bismuth magnesium vanadium oxide Bi2MgVO6 [P21/c, no. 14]
functional: r²SCAN+U shifted to the HSE06 gap
calculated onset–gap separation (E_onset − E_gap): 0.23 eV
direct absorption onset at α = 10 μm⁻¹: 2.96 eV
α_dir(589 nm): 0.00 per μm
ideal solar cell efficiency η (thickness L = 0.5 μm, direct absorption): 6.6 %